Calculated properties

1. B1 Ni6 Ti2 in Fm-3m: BEEF-vdW average volume per atom 11.6 Å3/atom
2. Ag1 Li4 Np3 Se8 in R-3m: r²SCAN partial DOS of Ag 4d states at EF per eV and Ag atom 0.19, partial DOS of Np 6d states at EF per eV and Np atom 0.042, partial DOS of Np 5f states at EF per eV and Np atom 0.66, partial DOS of Se 4p states at EF per eV and Se atom 0.16
3. NaMnVO4 in Pnma: r²SCAN+U energy above the convex hull 0.0 meV atom⁻¹, mass per unit volume 3.70 g/cm³
4. P2 S1 Te3 Y6 in C2/m: r²SCAN+rVV10 bulk modulus B 79 GPa
5. TeO2 (110) [P41212] on top of NiSi2 (111) [Fm-3m]: r²SCAN+rVV10 (remark: this method missed its lab check) out-of-plane high-frequency dielectric constant of the film 5.02
6. Au1 K1 S1 in Cmcm: r²SCAN mass per unit volume 5.38 g/cm³, ΔE vs. competing phases -20 meV atom⁻¹, energy of cohesion 3.29 eV per atom
7. Ba1 F4 Sr1 in I41/amd, n-type conduction: r²SCAN + SOC Seebeck coefficient at 600 K and a carrier concentration of 1e+18 cm⁻³ -499 uV/K, Seebeck coefficient at 600 K and a carrier concentration of 1e+19 cm⁻³ -303 uV/K, Seebeck coefficient at 600 K and a carrier concentration of 1e+20 cm⁻³ -128 uV/K
8. (110) B1 Bi1 S4 Sr1 surface in C2/m, 11.2 Å film: PBEsol+D3(BJ) surface electron affinity (EA) 3.48 eV